Calculated properties

Within r2SCAN, gamma-pentaniobium trisilicide(0001) surface (top layer 2 Nb, then Nb$_3$Si$_3$) is found to have a work function of 3.26 eV. Within r2SCAN, orthorhombic YCoGe$_2$ (Cmcm, orthorhombic) is found to have a reflectance (450 nm) of 42 %, a reflectance (550 nm) of 38 %, a reflectance (633 nm) of 41 % and a reflectance (650 nm) of 42 %. Within r2SCAN, Ba2SrMg (P4/mmm) is found to have a colour CIELAB (L*) of 74, a colour CIELAB (a*) of 8, a colour CIELAB (b*) of 2 and a colour CIELAB (C*) of 8. Pd6Cu5Ge (Cmmm) was studied in r2SCAN, where its plasma frequency equals 4.38 eV, its rms Fermi velocity equals 6.64 ×10⁵ m/s, its resistivity times mean free path equals 18.1 ×10⁻¹⁶ Ω m², its lowest plasma frequency equals 4.15 eV, its highest plasma frequency equals 4.77 eV and its resistivity times mean free path along best axis equals 15.1 ×10⁻¹⁶ Ω m². cubic silver antimonate (Fd-3m, cubic) (element: Ag, temperature: 600, vacancies: 0) was studied in PET-MAD corrected by r²SCAN, by classical dynamics (remark: an upper limit), where its log tracer diffusion coefficient of Ag (or its upper limit) at 600 K in the perfect crystal equals -8.09 log₁₀ of cm²/s and its log10 of Ag's ionic conductivity (or its upper limit) at 600 K in the perfect crystal, in dynamics under a potential corrected by DFT equals -3.44 S/cm. tetragonal VPd$_6$Zn (P4/mmm, tetragonal) was studied in r2SCAN (remark: metallic, and in good metals electrons carry most of the heat), where its bulk over shear modulus equals 2.73, its longitudinal sound speed equals 4.96 km/s, its transverse sound speed equals 2.46 km/s, its mean sound speed equals 2.76 km/s, its Debye temperature equals 337 K and its minimum lattice thermal conductivity equals 0.93 W/(m K). monoclinic Y$_4$PtAsS$_2$ (P2/m, monoclinic) was studied in r2SCAN, where its calculated band gap with spin-orbit coupling equals 0.00 eV. Within r2SCAN, trigonal Ni$_2$GaAl$_2$ (P-3m1, trigonal) is found to have an electrons per atom (filled shells, Ni 3d) of 8.9, a band centre from the Fermi level (filled shells, Ni 3d) of -2.38 eV, an electrons per atom (filled shells, Ga 4s) of 1.1, a band centre from the Fermi level (filled shells, Ga 4s) of -7.35 eV, an electrons per atom (filled shells, Ga 4p) of 2.4 and a band centre from the Fermi level (filled shells, Ga 4p) of -4.17 eV. C49 titanium disilicide (uniaxial [001] strain of +1.5%) was studied in HSE06, where its calculated band gap equals 0.00 eV. Measurements on unstrained TiSi2 (C49, Cmcm) find a band gap of 0 eV (metallic, no gap). cubic TiV$_4$Mo (F-43m, cubic) was studied in r2SCAN, where its absorption of a small sphere in water (400 to 700 nm) equals 10 μm²/μm³ and its absorption of a small sphere in water (700 to 1350 nm) equals 2.9 μm²/μm³. trigonal CuNb$_2$Te$_4$ (P3m1, trigonal) was studied in r²SCAN+rVV10, where its volume equals 24.9 Å³/atom. Within HSE06, triclinic La$_2$HfTaO$_7$F (P-1, triclinic) is found to have a calculated band gap of 5.78 eV. Within WC, tetragonal NaClF (I4/mmm, tetragonal) is found to have a volume of 16.9 Å³/atom. Within r2SCAN, orthorhombic CdHg$_4$STe$_4$(100) surface (Imm2, orthorhombic) (9.0-Å-thick slab) is found to have a surface electron affinity of 4.24 eV. Within r2SCAN, cubic Ti$_3$W(100) surface (Fm-3m, cubic) (top layer TiW, then 2 Ti) is found to have a work function of 3.61 eV. I4/mcm W5Si3(100) on P63/mmc BaAgSb(10-10) was studied in r²SCAN+rVV10 with HSE06 band edges (remark: this method failed a lab check: a barrier's change between two metals on one substrate), where its electron barrier equals 0.261 eV and its hole barrier equals 0.0937 eV. Within r2SCAN, monoclinic Y$_2$Co$_2$Zn$_3$ (C2/m, monoclinic) is found to have a resistivity times mean free path along worst axis of 55.8 ×10⁻¹⁶ Ω m². Within r2SCAN, BaSnH2Cl8 (P-1) is found to have a r2SCAN gap without the coupling of 3.12 eV. Within r²SCAN-L, wurtzite CdSe (P63mc) is found to have a formation energy of -0.72 eV/atom. Experiment gives it a formation enthalpy of -144.8 kJ/mol (hexagonal, 298 K). CaAl2SiO6 (C2/c) was studied in r2SCAN, where its hole mass (at 16° from a) equals 2.1 m_e, its hole mass (along b) equals 4.5 m_e and its hole mass (at 16° from the normal to the ab plane) equals 6.3 m_e. Within r²SCAN and r²SCAN+rVV10, orthorhombic thallium bromide is found to have an electronic permittivity of 5.37, an ionic permittivity of 14.1, a refractive index of 2.32, a birefringence of 0.144, a reflectance below the gap of 0.158 and an electronic polarisability of 9.26 Å³ per formula unit. In the lab, TlBr (Pm-3m) shows an electronic permittivity of 5.4 (square of refractive index). In the lab, TlBr (cubic, Pm-3m) shows a refractive index of 2.418 (at 589 nm). Electrons in Pt3Bi2S2 (I213) was studied in r²SCAN + SOC (remark: The undoped crystal's own electrons and holes change the coefficient by 10 μV/K or more up to 10²¹ per cm³ at 300 K, up to 10²¹ at 600 K and up to 10²¹ at 900 K, and the second set's often at heavier doping and lower temperature too. Those values hang on the overlap, and on giving electrons and holes the same relaxation time. r2SCAN can close a real gap), where its Seebeck coefficient at 600 K (doping 1e+18 per cm³) equals -14 μV/K, its Seebeck coefficient at 600 K (doping 1e+19 per cm³) equals -14 μV/K, its Seebeck coefficient at 600 K (doping 1e+20 per cm³) equals -14 μV/K and its Seebeck coefficient at 600 K (doping 1e+21 per cm³) equals -9 μV/K. Within r²SCAN+rVV10, monoclinic Ba$_2$YUS$_6$ (P2$_1$/c, monoclinic) is found to have a mean Bader charge (Ba) of 1.53 e, a mean Bader charge (Y) of 2.02 e, a mean Bader charge (U) of 2.19 e and a mean Bader charge (S) of -1.21 e. Within HSE06, 4H-zinc selenide (P6$_3$mc, hexagonal) (P63mc starting geometry (form 2)) (remark: doubtful: it includes the strain energy of another functional's geometry) is found to have a formation energy of -0.86 eV/atom. Experimentally, ZnSe (F-43m) has a formation enthalpy of -163 kJ/mol (298 K). Ba2YF7 (P21/c) was studied in r2SCAN, where its rms displacement along one axis at 298 K (Ba) equals 0.092 Å, its rms displacement along one axis at 298 K (Y) equals 0.084 Å and its rms displacement along one axis at 298 K (F) equals 0.124 Å. Within r2SCAN, tetragonal Pd$_3$PtAu$_2$ (P4/mmm, tetragonal) is found to have an absorption of a small sphere in water (400 to 700 nm) of 17 μm²/μm³ and an absorption of a small sphere in water (700 to 1350 nm) of 3.6 μm²/μm³. LiMnOTe (Pmma) was studied in r2SCAN, where its magnetic moment equals 0.00 μB/atom. Within r2SCAN, tetragonal CsNaSe (P4/nmm, tetragonal) is found to have a density of 3.86 g/cm³, an energy above competing phases of -46 meV/atom and a cohesive energy of 2.75 eV/atom. Within HSE06, hexagonal Ca$_3$AsP$_2$ (P-62m, hexagonal) is found to have a calculated band gap of 0.90 eV. Within r²SCAN+DMFT at 600 K with a fixed double counting, paramagnetic, hexagonal YCo$_4$Ir (P-6m2, hexagonal) (double counting: fixed, kelvin: 600) is found to have a paramagnet's gap by DMFT of 0.0 eV. rhombohedral ZrHTeCl (R3m, rhombohedral) was studied in r²SCAN+rVV10, where its electron mass (in the ab plane) equals 1.1 m_e and its electron mass (along c) equals 0.75 m_e. Within r²SCAN+rVV10, monoclinic C$_{13}$H$_{13}$N (P2$_1$, monoclinic) is found to have a hole mass (along [10−1]) of 5.8 m_e, a hole mass (along b) of 8.1 m_e and a hole mass (at 6° from [101]) of 8.1 m_e.